DFT results

K12BaY13BiS25 in P1 was studied in r²SCAN, where its cell volume equals 1371 Å³ and its number of formula units Z equals 1. Within r²SCAN, B4 O7 Sr1 in Pmn21 is found to have a cell volume (24 atoms) of 201.1 Å³. Cd1 Sb2 Zn2 in P-42m was studied in SevenNet-0 (machine-learned potential), where its volume of the conventional unit cell equals 277.0 Å³ and its number of formula units Z equals 2. Within rigid-ion Morse (force field), Ge1 O4 Si1 in I41md is found to have a volume of the conventional unit cell (24 atoms) of 213.5 Å³. Cd2 Hg1 Te3 in I-4m2 was studied in PBE, where its unit cell volume equals 430.2 Å³ and its number of formula units Z equals 2. Within vdW-DF-cx, Mg1 O2 Zn1 in P3m1 is found to have a unit cell volume of 145.4 Å³ and a number of formula units Z of 3. Within PBEsol, Au1 Cu1 in Pmma is found to have a conventional cell volume (Z = 2) of 56.81 Å³ and a volume per atom of 14.20 Å³. idealized high-cristobalite GaPO4 was studied in HSE06, where its volume of the conventional unit cell equals 445.3 Å³ and its number of formula units Z equals 4. Al1 C2 Hf5 in P-6m2 was studied in PET-OMAD-S (machine-learned potential), where its cell volume (8 atoms) equals 135.3 Å³. Within SevenNet-0+D3(BJ) (machine-learned potential), Cd4 Hg2 S1 Se2 Te3 in C2 is found to have a volume of the unit cell (24 atoms) of 748.6 Å³ and a volume per atom of 31.19 Å³. Within r2SCAN+rVV10, C13H8N4O in P-1 is found to have a conventional cell volume of 516.9 Å³ and a number of atoms in the cell of 52. F6 Sr1 Zr1 in Cmme was studied in PBEsol, where its unit-cell volume equals 436.4 Å³ and its number of atoms in the cell equals 32. Within HSE06, Ac1 Na1 Pb2 S4 in Cmme is found to have a unit cell volume (Z = 4) of 857.0 Å³ and a volume per atom of 26.78 Å³. Cu1 P2 in P21/c was studied in PBE0, where its conventional cell volume equals 194.3 Å³, its number of formula units Z equals 4 and its volume per atom equals 16.19 Å³. Within PET-OMAD-S (machine-learned potential), khatyrkite (Al2Cu) is found to have a conventional cell volume of 173.5 Å³, a number of atoms in the cell of 12 and a volume per atom of 14.46 Å³. fluorite CaF2 was studied in CHGNet 0.3.0 (machine-learned potential), where its conventional cell volume (Z = 4) equals 167.7 Å³. Within r2SCAN+D4, As1 Bi2 Se3 in P-3m1 is found to have a unit cell volume of 334.3 Å³, a number of atoms in the cell of 12 and a volume per atom of 27.86 Å³. Cu1 In1 Ni1 Ti1 in F-43m was studied in OFR2, where its volume of the conventional unit cell (16 atoms) equals 227.1 Å³. Au3 Ca2 Ge4 In1 in P-4m2 was studied in r²SCAN, where its unit-cell volume (10 atoms) equals 211.0 Å³. Within SevenNet-l3i5 (machine-learned potential), N2 Nb2 Ta1 V1 Zr2 in I4mm is found to have a unit cell volume (Z = 4) of 483.6 Å³. Within PBE, Ba1 Mn2 P2 in I4/mmm is found to have a unit cell volume (10 atoms) of 185.4 Å³. HgCdNb2O7 in Ima2 was studied in r²SCAN, where its unit-cell volume equals 572.9 Å³ and its number of formula units Z equals 4. Within r²SCAN, alpha-MnAs is found to have a unit-cell volume of 69.36 Å³ and a number of formula units Z of 2. Sc1 Si6 Y2 in P6/mmm was studied in PET-OMAD-S (machine-learned potential), where its volume of the conventional unit cell (9 atoms) equals 161.3 Å³.